Calculated properties

## AlB2-type HfB$_{2}$ (P6/mmm), ε$_{biax}$ = +1.5% in the (10$\bar{1}$0) plane
HSE06 results
average DOS within approximately ±0.2 eV of the Fermi level: 0.089 states/eV per atom
E$_{strained}$ − E$_{unstrained}$: 8.723 meV atom⁻¹
average in-plane stress (tensile positive): 9.173 GPa

## AlMnLa$_2$Se$_6$ (Fm$\bar{3}$m, cubic)
revTPSS results
average DOS within approximately ±0.2 eV of the Fermi level: 0.190 states/eV per atom
spin polarisation near the Fermi level: 88.48 %
largest atomic spin magnetic moment: 3.588 μ_B

## ZrHf$_{2}$Se$_{4}$Te$_{2}$ (P3m1), using the ZrPt$_{2}$Se$_{4}$Te$_{2}$ cell parameters
r²SCAN+D3(BJ) results
average DOS within approximately ±0.2 eV of the Fermi level: 0.162 states/eV per atom

## MgHfAg$_{4}$ (Cmmm), at 3 GPa
r2SCAN results
average DOS within approximately ±0.2 eV of the Fermi level: 0.374 states/eV per atom